First-principles data

At the SevenNet-0+D3(BJ) (machine-learned potential) level, HfSn3S3Se5 in P3m1 (+1.5% uniaxial strain along [11-20], other dimensions held) shows a frequency of the lowest Γ-point optical mode (negative values denote imaginary frequencies) of 12.20 cm-1.

At the PET-MAD-S 1.6 (machine-learned potential) level, TiSiC2 in Pmn21 (remark: without LO-TO splitting) shows a highest Γ-point phonon frequency of 776 cm-1.

At the r2SCAN meta-GGA level, Sr3Mg6In5 in Immm shows a SC transition temperature (mu star = 0.10) of 2.0 K and a SC transition temperature (mu star = 0.16) of 0.80 K.

At the r2SCAN+rVV10 with HSE06 band edges level, an iron dopant on a zinc site in ordered Cd0.5Zn0.5Te in P3m1 (in the growth that favours it most) shows a ΔEf(q = +1) with the Fermi energy at the VBM of 0.22 eV, a ΔEf(q = 0) with the Fermi energy at the VBM of 0.42 eV and a ΔEf(q = -1) with the Fermi energy at the VBM of 1.83 eV.

At the r2SCAN+rVV10 level, CaTiSe3 in P63/mmc shows a calcium electric field gradient (Vzz) of 0.97 ×10²¹ V/m², a Ca quadrupolar asymmetry parameter ηQ of 0.00, a magnitude of the Ca quadrupole coupling constant of 0.958 MHz, a highest Ca NQR frequency of 0.205 MHz, a titanium electric field gradient (Vzz) of -2.97 ×10²¹ V/m² and a Ti quadrupolar asymmetry parameter ηQ of 0.00.

According to r2SCAN+rVV10, Cs6SI2Cl2 in C2/m has an electron effective mass m* of 0.54 m₀.

According to HSE06 hybrid DFT, Sb substituting for Hf (15-fold site) in Hf5Si3 in P63/mcm (1 in 20) has an electronic density of states near the Fermi level (within about 0.4 eV) of 0.431 states/eV per atom.

At the r2SCAN meta-GGA level, α-NbPd3 (at 300 K) shows a size of cubic forces relative to harmonic forces in per cent for classical thermal motion of 15, a Γ_4ph as a percentage of Γ_total for heat-carrying phonons of 16 and a percentage of lattice thermal conductivity from wave-like tunnelling of 1.

At the r2SCAN+rVV10 with HSE06 band edges level, CdZnTe2 (112) [P-4m2] [zincblende (110)] on a Dy2O3 (110) [Ia-3] substrate (remark: 4f levels left out) shows a band offset VBM(CdZnTe2) − VBM(Dy2O3) of 2.23 eV and a band offset CBM(CdZnTe2) − CBM(Dy2O3) of -1.73 eV.

At the r2SCAN meta-GGA level, WFe2B3 in Cmcm shows a largest local moment of 2.07 Bohr magnetons, a magnetic polarization J of 0.00 T, an abs((N_↑ − N_↓)/(N_↑ + N_↓)) at EF of 0.00 % and a lowest energy among non-FM spin configurations, referenced to FM of -9 meV per magnetic atom.

According to PET-OMat-S (machine-learned potential), Sr2ZrMnO6 in Fm-3m (remark: not the ground state) has a volume per atom of 13 Å^3/atom.

According to r2SCAN+U, EuCoTeO6 in P-31c has a number of electrons in occupied 5d states per Eu atom of 1.0, an occupied Eu 5d band center relative to the valence band maximum of -3.33 eV, a number of electrons in occupied 4f states per Eu atom of 6.2, an occupied Eu 4f band center relative to the valence band maximum of -1.00 eV, a number of electrons in occupied 3d states per Co atom of 7.1 and an occupied Co 3d band center relative to the valence band maximum of -2.02 eV.

According to r2SCAN meta-GGA, Na4Tl4Al6Si6O24BrF in P23 has a theoretical density of 3.77 g cm⁻³, a formation energy ΔEcp relative to the most competing phases of 25 meV atom⁻¹ and a cohesion energy of 5.63 eV atom⁻¹.

According to PBE0, NaScTi2O6 in R-3 has an E_f of -3.1 eV atom⁻¹.

According to r2SCAN meta-GGA, Nb2Ru3Pd3 in Pmmm has a R(450 nm) of 66 %, a R(550 nm) of 64 %, a R(633 nm) of 65 % and a R(650 nm) of 66 %.

According to r2SCAN+rVV10 with HSE06 band edges, Sr4P2O (001) [I4/mmm] on a Ge (111) [Fd-3m] substrate has a band offset VBM(Sr4P2O) − VBM(Ge) of -1.30 eV and a band offset CBM(Sr4P2O) − CBM(Ge) of -0.0696 eV.

According to r2SCAN+U, SrCo3(PO4)3 in Imma has an electron density-of-states effective mass of 2.9 m₀, an electron effective density of states (Nc) at 300 K of 1.2e+20 cm^-3, an energy separation to the next conduction band of the same spin of 0.22 eV, a valence-band hole effective mass of 4.3 m₀, a mdh* of 3.7 m₀ and a Nv at 300 K of 1.8e+20 cm^-3.

According to r2SCAN meta-GGA, USiAsO in Pmmn has an oxygen electric field gradient (Vzz) of 0.64 ×10²¹ V/m², an O quadrupolar asymmetry parameter ηQ of 0.99, a magnitude of the O quadrupole coupling constant of 0.399 MHz and a highest O NQR frequency of 0.106 MHz.

At the r2SCAN meta-GGA level, CuIrS4 in P21/c shows a calculated bandgap of 0.0 eV.

At the r2SCAN meta-GGA level, ScZrN2 in P4/mmm shows a R(450 nm) of 10 %, a R(550 nm) of 70 %, a R(633 nm) of 87 % and a R(650 nm) of 88 %.

At the r2SCAN meta-GGA level, the (10-14) facet of SrZn(CO3)2 in R-3 (terminated by O over O and C, from the bulk band edges) shows a surface IP of 6.4 eV.

At the r2SCAN+SOC level, MnVSe4 in C2/m shows a dimensionless magnetic hardness (κ) of 1.85, an upper limit of the energy product of 30 kJ/m³ and a μ₀M_spin of 0.39 T.

At the r2SCAN+rVV10 with HSE06 band edges level, N on S's site in tetradymite (Bi2Te2S) in R-3m shows a transition level ε(0/−1) measured from the VBM of 0.00 eV and a transition level ε(0/−1) measured down from the CBM of 0.78 eV.

At the r2SCAN meta-GGA level, RhPdCu3 in Cm shows a mean Bader atomic volume of rhodium of 14.8 Å3, a mean Bader atomic volume of palladium of 15.1 Å3 and a mean Bader atomic volume of copper of 11.3 Å3.

At the r2SCAN with HSE06 band edges level, a zirconium dopant on an yttrium site in Y3CuGeSe7 in P63 shows a number of unpaired electrons in the +1 charge state of 0.00 and a number of unpaired electrons in the 0 charge state of 1.

According to r2SCAN meta-GGA, Cs2ZnF5 in P4/mmm (+2% biaxial strain in the (001) plane) has a strain energy per atom of 1.675 meV atom⁻¹ and a mean biaxial stress (tension positive) of 0.590 GPa.

According to r2SCAN+U, Mn3In2Sb3O14 in C2/m has a rigidity modulus of 86.7 GPa, an E of 223 GPa, a ν of 0.29, a theoretical density of 6.31 g cm⁻³, a B of 174 GPa and a universal anisotropy index A^U of 0.22.

According to PET-MAD-S 1.6 (machine-learned potential), the (100) surface of Ir3Pt in I4/mmm (7.7 Å film) has a specific surface energy of 2.7 J m-2.

At the the study of a defect (r2SCAN+rVV10, along one configuration coordinate) level, a tin dopant on a vanadium site in vanadia (V2O5) in C2/m shows a full width at half height of the defect luminescence band at 300 K of 0.54 eV and a HR factor of the defect of 24.4.

At the SevenNet-0 (machine-learned potential) level, TaTi3Si2Ge2 in Pm shows a frequency of the lowest Γ-point optical mode (negative values denote imaginary frequencies) of 84.69 cm-1.

At the r2SCAN meta-GGA level, the (111) facet of BaHg in Pm-3m (terminated by Hg over Ba) shows an electron work function of 2.8 eV.

At the r2SCAN meta-GGA level, ThRe4P2 in Cmmm shows a R(450 nm) of 56 %, a R(550 nm) of 52 %, a R(633 nm) of 52 % and a R(650 nm) of 52 %.